Calculated properties

ordered Ge0.5Si0.5O2 (No. 166) was studied in rigid-ion Morse (force field), where its conventional cell volume (hexagonal axes, 36 atoms) equals 678.9 Å³. Within HSE03, CdTi2 (No. 194) is found to have a unit-cell volume (Z = 2) of 111.0 Å³. Within r²SCAN, Sn3SeTe2 (C2/m) is found to have a volume of the unit cell of 366.6 Å³ and a number of atoms in the cell of 12. scandium tantalate (No. 15) was studied in PBE, where its unit cell volume equals 271.5 Å³, its number of formula units Z equals 4 and its volume per atom equals 11.31 Å³.